DFT results

Calculations on SrLa2Zn [P4/mmm] with DFT-r2SCAN (remark: metallic, and in good metals electrons carry most of the heat) yield a B/G of 1.75, a longitudinal sound velocity of 3.13 km s⁻¹, a shear-wave speed cs of 1.78 km s⁻¹, an average sound velocity of 1.98 km s⁻¹, a TD of 177 K and a theoretical minimum κL of 0.34 W/(m·K).

Calculations on monoclinic WMoSi₄ [C2/m, #12] with DFT-r2SCAN yield an orbital-resolved DOS at EF for W 5d (eV⁻¹ per W atom) of 0.13, an orbital-resolved DOS at EF for Mo 4d (eV⁻¹ per Mo atom) of 0.14 and an orbital-resolved DOS at EF for Si 3p (eV⁻¹ per Si atom) of 0.030.

Calculations on tetragonal MgHfAgIn [P4mm, #99] with DFT-r2SCAN yield a Vzz(Mg) of 0.13 ×10²¹ V/m², a quadrupole asymmetry parameter for magnesium of 0.00, an absolute value of the nuclear quadrupole coupling constant of magnesium of 0.627 MHz, a frequency of the uppermost Mg NQR line of 0.188 MHz, a Vzz(Hf) of 11.4 ×10²¹ V/m² and a quadrupole asymmetry parameter for hafnium of 0.00.

With PET-MAD-S 1.6 (machine-learned potential), we obtain for Sb2AlAs3 [P-3m1] a ΔEf of 0.0 eV/atom.

Calculations on monoclinic Ba₂PtAmO₆ [C2/m, #12] with DFT-r2SCAN yield a calculated band gap of 0.6 eV.

With r2SCAN+rVV10, we obtain for monoclinic C₆H₄Cu₂N₄S₂ [P2₁/c, #14] a shear elastic modulus of 6.6 GPa, an E-modulus of 17.9 GPa, a Poisson ratio (ν) of 0.35, a mass density of 2.34 g/cc, a B of 18.5 GPa and a universal anisotropy index A^U of 6.3.

Calculations on YSi2 [C2/m] with DFT-r2SCAN yield a K0 of 93 GPa.

With DFT-r2SCAN, we obtain for orthorhombic TiTa₄Nb₃ [Pmmm, #47] an orbital-resolved DOS at EF for Ti 3d (eV⁻¹ per Ti atom) of 1.38, an orbital-resolved DOS at EF for Ta 5d (eV⁻¹ per Ta atom) of 1.05 and an orbital-resolved DOS at EF for Nb 4d (eV⁻¹ per Nb atom) of 1.10.

With DFT-HSE06, we obtain for FrCu2BrCl2 [P21/m] a calculated minimum direct band gap of 3.27 eV, a calculated band gap with SOC of 3.25 eV and a calculated minimum direct band gap with spin-orbit coupling of 3.25 eV.

With DFT-r2SCAN, we obtain for a nearest-neighbor Ga_{Sn}–N_{O} pair in rutile stannic oxide [P4₂/mnm, #136] (remark: Ga_Sn–N_O(+3) has rearranged away from the named sites; N_O(+4) may not be converged; the host may rearrange around N_O(+4)) an association energy (energy cost of separating the pair) for Ga_{Sn}⁻ + N_{O}⁴⁺ ⇌ (Ga_{Sn}-N_{O})³⁺ of 3.84 eV.

Calculations on Rb6TeO6 [R-3] with DFT-r2SCAN yield an energy separation ΔE to the next valence band of 0.00 eV.

With r2SCAN+SOC, we obtain for rhombohedral TiTa₅Ge₃ [R3, #146] ((0001)-plane biaxial strain: -0.8%) a density of states N(E) averaged over approximately EF ± 0.2 eV of 0.419 states/eV per atom.

Calculations on a (0001)-oriented surface of rhombohedral Hf₂Al₄C₅ [R-3m, #166] with RPBE yield a RPBE adsorption energy of C of 3.82 eV.

Calculations on HgCd4F10 [R-3m] with DFT-r2SCAN yield an electron mass m* in the basal (ab) plane of 0.45 m₀ and an effective electron mass in the c direction of 1.5 m₀.

Calculations on monoclinic lithium metazirconate with DFT-HSE06 yield a total magnetic moment per atom of 0.0 μ_B/atom.

With r2SCAN with HSE06's shift, we obtain for a-GeSeS (atomic ratio Ge:Se:S = 9:81:10) (remark: a learned potential made the glass; this method failed a lab check: Tauc gap, between like materials) a calculated Tauc band gap of 1.601 eV.

Calculations on VNi9Cu2 [P4/mmm] with r2SCAN+SOC yield a local orbital moment on V for spin quantisation along the c axis of -0.004 μ_B, a local orbital moment on Cu for spin quantisation along the c axis of 0.004 μ_B, an orbital magnetic moment of vanadium with spins along the a axis of -0.003 μ_B and an orbital magnetic moment of copper with spins along the a axis of 0.004 μ_B.

Calculations on rhombohedral CsBiS₂ [R-3m, #166] with r2SCAN shifted to the HSE06 gap+SOC yield a calculated absorption edge offset above Eg of 0.50 eV, a lowest photon energy with direct absorption coefficient α_dir ≥ 10 μm⁻¹ of 2.28 eV, a direct absorption coefficient at 589 nm of 3.5 per μm and an ideal solar cell efficiency η (thickness L = 0.5 μm, direct absorption) of 17.1 %.

With r2SCAN+rVV10, we obtain for a (110)-oriented surface of tetragonal Ag₃InAl₂Se₆ [I-4, #82] (terminated by Se over Ag₃Al₃Se₄, from the bulk band edges) a CBM depth below vacuum of 4.7 eV.

Calculations on tetragonal KO₃ (potassium ozonide) [I4/mcm, #140] with r2SCAN shifted to the HSE06 gap yield a lowest photon energy with direct absorption coefficient α_dir ≥ 1 μm⁻¹ of 3.38 eV, a calculated absorption edge offset above Eg of 0.02 eV, a lowest photon energy with direct absorption coefficient α_dir ≥ 10 μm⁻¹ of 3.42 eV, a direct absorption coefficient at 589 nm of 0.00 per μm and an ideal solar cell efficiency η (thickness L = 0.5 μm, direct absorption) of 1.0 %.

Calculations on the (100) surface of Ag2GeTe2S [Cmc21] with r2SCAN+rVV10 yield a surface ionization energy of 5.2 eV.

Calculations on CO2 [Pa-3] with HSE06+D3 yield a calculated band gap of 8.6 eV.

With DFT-HSE06, we obtain for monoclinic Ba₄AgTlI₂ [P2/m, #10] a calculated band gap of 0.0 eV.

With DFT-HSE06, we obtain for monoclinic Ca₃CoRhO₆ [C2/c, #15] a maximum absolute local magnetic moment on Co (atomic-sphere integration) of 2.69 μ_B, a maximum absolute local magnetic moment on Rh (atomic-sphere integration) of 0.53 μ_B and a maximum absolute local magnetic moment on O (atomic-sphere integration) of 0.10 μ_B. When Ca3CoRhO6 (R-3c) is measured, the ordered moment is 3.7 μB (for Co, along c, ordered trigonal prismatic Co site, neutron diffraction).

With r2SCAN+rVV10, we obtain for triclinic RbHg₂RuBr₈ [P-1, #2] a rubidium 4p occupation number per atom of 6.0, a centre of gravity of the occupied Rb 4p states with respect to the top of the valence band of -10.38 eV, a mercury 5d occupation number per atom of 10, a centre of gravity of the occupied Hg 5d states with respect to the top of the valence band of -6.51 eV, a ruthenium 4d occupation number per atom of 6.8 and a centre of gravity of the occupied Ru 4d states with respect to the top of the valence band of -2.26 eV.

Calculations on Ba3FeTa2O9 [C2/m] with r2SCAN+U shifted to the HSE06 gap yield a 589 nm refractive index for polarization 27° off the c-axis of 2.18, a refractive index n at 17° from [010] (λ = 589 nm) of 2.21 and a real part of the refractive index at 589 nm with the electric field 31° off the a axis of 2.22.

Calculations on monoclinic SrNiHfS₃ [P2₁/m, #11] with DFT-r2SCAN yield a volume of 20 Å³ per atom.

With DFT-r2SCAN, we obtain for orthorhombic WNiSi [Pnma, #62] a volume-normalized absorption cross section of a small nanosphere in water (400–700 nm) of 12 μm²/μm³ and a volume-normalized absorption cross section of a small nanosphere in water (700–1350 nm) of 5.2 μm²/μm³.

Calculations on tetragonal Cu₄Zn₄Al [I4/mmm, #139] with DFT-r2SCAN yield a width of the energy range where the principal components of Re ε differ in sign of 0.00 eV and a ⟨ε2^inter⟩ (800–2500 nm) of 14.

Calculations on a (010)-oriented surface of orthorhombic YAlSi [Cmcm, #63] (terminated by half a layer of Al over Si) with DFT-r2SCAN yield a vacuum work function of 4.2 eV.

With DFT-r2SCAN, we obtain for Y2IrZn [Amm2] a volume-normalized absorption cross section of a small nanosphere in water (400–700 nm) of 19 μm²/μm³ and a volume-normalized absorption cross section of a small nanosphere in water (700–1350 nm) of 5.1 μm²/μm³.

With DFT (LDA), we obtain for a neutral Sn vacancy in SnGe6 [P-1] (28-atom cell) a calculated E_gap (HOMO-LUMO) of 0.000 eV.